EAM (force field) run on TiTa3 (Fm-3m) finished: volume of the unit cell (Z = 4) = 286.3 Å³, volume per atom = 17.89 Å³
PET-MAD-S 1.6 (machine-learned potential) run on Cs₂MgCdP₂ (P4̄m2) finished: cell volume V (6 atoms) = 175.3 Å³
BEEF-vdW run on Re4Si7 (Cm) finished: unit cell volume = 609.0 Å³, number of atoms in the cell = 44, volume per atom = 13.84 Å³
SevenNet-0 (machine-learned potential) run on SnSi₇ (R3m) finished: unit cell volume (hexagonal axes) = 523.3 Å³, number of formula units Z = 3